Within DFT (r2SCAN), the (10-12) surface of Sc2Fe3Si (space group P63/mmc) (ending in Sc over 2 Fe, Sc and Fe) is found to have a sphere-integrated magnetic moment of the topmost iron atoms of 2.71 μB.